Computed values

orthorhombic La₂CoC₄ [#72] by DFT-r2SCAN => energy above the hull (EAH) 73 meV atom⁻¹, crystal binding energy relative to isolated atoms 6.39 eV per atom, density of states at the Fermi level 0.25 per eV per atom, γ_band 4.13 mJ/(mol K²), density ρ 6.04 g cm⁻³
rhombohedral Ca₂Co₃Ag [#166] by PBEsol+DMFT => coefficient of the T-linear term in the electronic heat capacity 120.00 mJ/(mol K²)
orthorhombic Mg₂TaO₄ [#58] by PET-MAD, harmonic, on a structure that the potential relaxed and DFT didn't => upper-to-lower edge frequency ratio of the lowest phonon band gap (machine-learning potential, 1 if no gap) 1.02, zero-point energy from a machine-learned potential 69.8 meV atom⁻¹, vibrational entropy at 298 K from a machine-learning potential 119.0 J/(mol K)
tetragonal Zn₅In [#123] by DFT-r2SCAN => energy above the hull (EAH) 95 meV atom⁻¹, crystal binding energy relative to isolated atoms 1.53 eV per atom, density of states at the Fermi level 0.28 per eV per atom, γ_band 3.90 mJ/(mol K²), density ρ 7.48 g cm⁻³
rhombohedral Mo₂Si₃C₅ [#160], -1% biaxial strain in the (0001) plane by PBEsol+DMFT => coefficient of the T-linear term in the electronic heat capacity 10.63 mJ/(mol K²)
orthorhombic SmPS [#62] by DFT-r2SCAN => S_vib at 50 K 7.2 J/(mol K), S_vib at 100 K 25.5 J/(mol K), S_vib at 200 K 60.9 J/(mol K), S_vib at 298 K 86.7 J/(mol K), S_vib at 600 K 136.2 J/(mol K), S_vib at 1000 K 173.7 J/(mol K)
TaN [P-62m] by PBEsol, harmonic => top-to-bottom frequency ratio of the lowest-lying gap in the PBEsol phonon spectrum (1 when there is no gap) 2.18, E_ZPE from PBEsol phonons 74.6 meV atom⁻¹, S_vib (298 K, PBEsol) 36.0 J/(mol K) [measured: TaN (phase not stated): standard entropy = 42.7 J/(mol K) (298 K)]
rhombohedral CaHgO₂ [#166] by DFT-r2SCAN => entropy at 298.15 K 107.84 J/(mol K)
cubic Sr₄CuTi₃O₁₂ [#229] by DFT-r2SCAN => energy above the hull (EAH) 56 meV atom⁻¹, crystal binding energy relative to isolated atoms 5.91 eV per atom, density of states at the Fermi level 0.29 per eV per atom, γ_band 13.6 mJ/(mol K²), density ρ 5.29 g cm⁻³
hexagonal Co₃Si [#194] by PBEsol+DMFT => coefficient of the T-linear term in the electronic heat capacity 18.992 mJ/(mol K²)
monoclinic SrCrF₅ [#15] by r2SCAN+U => S_vib at 50 K 18.2 J/(mol K), S_vib at 100 K 55.3 J/(mol K), S_vib at 200 K 125.3 J/(mol K), S_vib at 298 K 179.9 J/(mol K), S_vib at 600 K 291.2 J/(mol K), S_vib at 1000 K 377.3 J/(mol K)
triclinic Y₃Cu₈MgO₁₆ [#1], element: Mg by harmonic phonons (r2SCAN+U, with PBEsol+U's Born charges) => upper limit over lower limit of the lowest-frequency gap in the r2SCAN+U phonon spectrum (set to 1 without a gap) 1, zero-point vibrational energy (ZPVE) calculated with r2SCAN+U 66.5 meV atom⁻¹, r2SCAN+U vibrational entropy S_vib at 298 K 515 J/(mol K), harmonic lattice specific heat at T = 298 K at the r²SCAN+U level 535 J/(mol K), average vibrational frequency of Mg atoms (r2SCAN+U) 204 cm-1, average force constant of magnesium (r²SCAN+U) 65 N/m